Computed values

When Os2EuP2 (I4/mmm, No. 139) is calculated with r2SCAN, the field gradient Vzz (Eu) is -8.83 ×10²¹ V/m², the field gradient's asymmetry (Eu) is 0.00, the quadrupole coupling size (Eu) is 193 MHz, the highest NQR line (Eu) is 57.8 MHz and the field gradient's asymmetry (P) is 0.00.